{"compound": "Cs4RbKBi2", "space_group": "P-6m2", "method": "MACE-MPA-0 (machine-learned potential)", "volume of the unit cell [Å³]": 452.8, "number of atoms in the cell": 8}
{"compound": "CdTa2O6", "space_group": "Imm2", "method": "AM05", "volume of the unit cell [Å³]": 231.6, "number of atoms in the cell": 18}
{"compound": "Ca2Cu2Te3", "space_group": "C2/m", "method": "r2SCAN", "volume of the unit cell [Å³]": 4116, "number of atoms in the cell": 154, "volume per atom [Å³]": 26.73}
{"compound": "RuIr2", "space_group": "P-3m1", "method": "r2SCAN", "volume of the unit cell [Å³]": 41.91, "number of formula units Z": 1}
{"compound": "B2 AlCo", "space_group": "Pm-3m", "method": "MACE-MPA-0 (machine-learned potential)", "volume of the unit cell (2 atoms) [Å³]": 23.16}
{"compound": "3R-MoS2", "space_group": "R3m", "method": "LDA", "volume of the unit cell (hexagonal axes) [Å³]": 152.1, "number of atoms in the cell": 9, "volume per atom [Å³]": 16.90}
{"compound": "Li2Ba2PSb", "space_group": "P-6m2", "method": "r2SCAN", "volume of the unit cell [Å³]": 172.9, "number of formula units Z": 1}
{"compound": "Rb3Y2(AsO4)3", "space_group": "C2/c", "method": "r2SCAN", "volume of the unit cell [Å³]": 1378, "number of formula units Z": 4}